Simulation summary

Ca2HgZnTe4 (R3m) by DFT-LDA => computed smallest direct gap 0.592 eV
Ag-Zn compound Ag2Zn3 (C2/m, no. 12) by DFT (r2SCAN) => width of hyperbolic range 0.00 eV, mean interband ε2 from 800 to 2500 nm 26
mercury titanium vanadium iodide (HgTiVI6) (P312, no. 149) by r²SCAN+U+rVV10 => electron mass (in the ab plane) 3.5 m_e, electron mass (along c) 2.6 m_e
K7PbBi2B15O30 (R32, no. 155) by DFT (r2SCAN) => field gradient Vzz (Pb) -19.9 ×10²¹ V/m², field gradient's asymmetry (Pb) 0.00, field gradient Vzz (Bi) -3.73 ×10²¹ V/m², field gradient's asymmetry (Bi) 0.00, quadrupole coupling size (Bi) 38.1 MHz, highest NQR line (Bi) 6.35 MHz
Ba2P2S6 (P2_1/c, no. 14) by r²SCAN and r²SCAN+rVV10 => electronic permittivity 4.64, ionic permittivity 3.87, refractive index 2.16, birefringence 0.088, reflectance below the gap 0.134, electronic polarisability 33.4 Å³ per formula unit
calcium yttrium selenide (CaY6Se8) (Fm-3m, no. 225), neutral boron interstitial defect, supercell of 60 atoms by r²SCAN+rVV10 (remark: doubtful) => density of states within about 0.4 eV of the Fermi level 0.325 states/eV per atom
diamond-cubic Ge (Fd-3m), Sn on Ge's site next to interstitial Li by hybrid DFT (HSE06) => net spin moment (charge +1) 0 μB
Cu2GaAlSe2S2 (C2, no. 5) by DFT (r2SCAN) => lattice thermal conductivity along a at 300 K by the Boltzmann equation in r2SCAN 6.11 W/(m K), lattice thermal conductivity along b at 300 K by the Boltzmann equation in r2SCAN 6.30 W/(m K), lattice thermal conductivity along c at 300 K by the Boltzmann equation in r2SCAN 6.73 W/(m K), free path beyond which half of the heat is carried at 300 K by the Boltzmann equation in r2SCAN 163.7 nm, mean lattice thermal conductivity with one isotope of each element at 300 K by the Boltzmann equation in r2SCAN 6.44 W/(m K), share of the heat-carrying phonons' scattering that is by four-phonon collisions at 300 K by the Boltzmann equation in r2SCAN 12.8 %
Sn2Sb2O5 (C2221) by r²SCAN+rVV10 => volume 16 Å³/atom
Hf5Ru4Zn (P4/mmm) by DFT (r2SCAN) => wavelength (dip in reflectance) 420 nm, reflectance (dip in reflectance) 45 %
PdGa5 (I4/mcm) by DFT (r2SCAN) => elastic constant (C11) 143 GPa, elastic constant (C12) 38.9 GPa, elastic constant (C13) 56.8 GPa, elastic constant (C33) 208 GPa, elastic constant (C44) 36.6 GPa, elastic constant (C66) 38.0 GPa
ZnSnP2 (P-4m2), (110) surface, ending in half a plane of P over ZnSn, from the bulk band edges by DFT (r2SCAN) => surface electron affinity 4.6 eV; vs measured: ZnSnP2 (chalcopyrite, I-42d): surface electron affinity = 4.25 eV
cobalt oxide (CoO2) (Pnnm, no. 58) by r²SCAN+U => elastic constant (C11) 331 GPa, elastic constant (C12) 201 GPa, elastic constant (C13) 134 GPa, elastic constant (C22) 467 GPa, elastic constant (C23) 137 GPa, elastic constant (C33) 508 GPa
Zr3PTe3 (P2_1/m, no. 11) by r²SCAN+rVV10 => mean Bader charge (Zr) 1.64 e, mean Bader charge (P) -2.00 e, mean Bader charge (Te) -0.98 e
Pt-Cu compound Pt7Cu (Fm-3m, no. 225), dilute Sc impurity by DFT (r2SCAN) (remark: it replaces Cu) => heat of solution at saturation -0.01 eV, change of volume 5.2 Å³ per solute atom
tantalum iron silicide (TaFeSi) (P-62m, no. 189) by DFT (r2SCAN) => mean Bader charge (Ta) 1.15 e, mean Bader charge (Fe) -0.15 e, mean Bader charge (Si) -1.00 e